DFT results

When Hf3Zr3Al6C10 [P3m1] is calculated with PBE, the unit-cell volume is 267.5 Å³ and the number of formula units Z is 1.
We ran r2SCAN on Hf3ZrN4 [Pm-3m] and found that its unit-cell volume is 93.28 Å³ and its number of formula units Z is 1.
We ran r2SCAN on Zr2Cu [C2/m] and found that its unit-cell volume (12 atoms) is 233.8 Å³.
When ordered CoPtSi0.5Ge0.5 [P-6m2] is calculated with r2SCAN (remark: doubtful), the unit-cell volume is 80.93 Å³ and the number of atoms in the cell is 6.
When RhPd2Cu5 [I4/mmm] is calculated with PBEsol, the unit-cell volume (16 atoms) is 200.5 Å³ and the volume per atom is 12.53 Å³.
When FeNiB [Fmmm] is calculated with r2SCAN, the unit-cell volume is 212.6 Å³ and the number of formula units Z is 8.
We ran PBE on ordered PbZr0.5Ti0.5O3 [P4mm] and found that its unit-cell volume (10 atoms) is 142.7 Å³.
When NiPO4 [C2/c] is calculated with r2SCAN, the unit-cell volume is 238.3 Å³ and the number of atoms in the cell is 24.
We ran PBEsol on In3PBi2 [P4/mmm] and found that its unit-cell volume is 151.4 Å³, its number of atoms in the cell is 6 and its volume per atom is 25.24 Å³.
We ran r²SCAN+D3(BJ) on ScBN2 [P21/m] and found that its unit-cell volume is 78.72 Å³, its number of formula units Z is 2 and its volume per atom is 9.840 Å³.
We ran WC on SnSi3 [P-4m2] and found that its unit-cell volume is 94.50 Å³ and its number of formula units Z is 1.
When MgSc8S4 [I4/m] is calculated with r2SCAN, the unit-cell volume (26 atoms) is 546.3 Å³.
We ran optB86b-vdW on LaSb [P4/mmm] and found that its unit-cell volume is 59.44 Å³ and its number of atoms in the cell is 2.
When PtRh4Ti5 [P4/mmm] is calculated with OFR2, the unit-cell volume (10 atoms) is 147.7 Å³ and the volume per atom is 14.77 Å³.
When RbK2Na6Bi3 [P-3m1] is calculated with r²SCAN+rVV10, the unit-cell volume (Z = 1) is 363.8 Å³.
We ran MACE-MPA-0 (machine-learned potential) on Nb4VC3 [P63/mmc] and found that its unit-cell volume is 208.4 Å³ and its number of formula units Z is 2.
When Ta4VC2N3 [P3m1] is calculated with mBEEF, the unit-cell volume (Z = 1) is 104.6 Å³.
When IrPt2Al3 [Cmmm] is calculated with PBEsol, the unit-cell volume is 168.5 Å³ and the number of atoms in the cell is 12.
When TiNbWAl [I4/mmm] is calculated with PET-OMAD-S (machine-learned potential), the unit-cell volume (Z = 4) is 258.8 Å³.
We ran PBEsol on BVO4 [Cmmm] and found that its unit-cell volume (Z = 2) is 98.04 Å³ and its volume per atom is 8.170 Å³.
We ran BEEF-vdW on Cu3Al5 [P-6m2] and found that its unit-cell volume is 116.2 Å³ and its number of atoms in the cell is 8.
When Ag7AsS6 [P213] is calculated with MS2, the unit-cell volume (Z = 4) is 1135 Å³.
We ran PBEsol on Li2HgSe [Fm-3m] and found that its unit-cell volume (Z = 4) is 295.3 Å³.
We ran HSE06 on CaB2O4 [Cccm] and found that its unit-cell volume (Z = 4) is 270.6 Å³.
When YAu2 [I4/mmm] is calculated with PBEsol, the unit-cell volume (6 atoms) is 121.0 Å³.
We ran r²SCAN+rVV10 on C14H18Cl2N2O2 [P-1] and found that its unit-cell volume (Z = 1) is 345.4 Å³.
We ran LDA on Si4SeS [P-1] and found that its unit-cell volume is 253.0 Å³ and its number of formula units Z is 2.
We ran HSE06 on Cu6TaVSe8 [P-4m2] and found that its unit-cell volume is 370.8 Å³ and its number of atoms in the cell is 16.
When Ca2Au3InAl2Ga2 [I212121] is calculated with r2SCAN, the unit-cell volume is 829.8 Å³ and the number of atoms in the cell is 40.
When Cs2InCrI6 [Fm-3m] is calculated with PET-OMat-S (machine-learned potential) (remark: not the ground state), the unit-cell volume is 1794 Å³ and the number of atoms in the cell is 40.
We ran r2SCAN on MgScPd6 [P4/mmm] and found that its unit-cell volume is 123.6 Å³ and its number of formula units Z is 1.
When Sr2MgIr2Ga [Ibam] is calculated with r2SCAN, the unit-cell volume is 553.0 Å³ and the number of atoms in the cell is 24.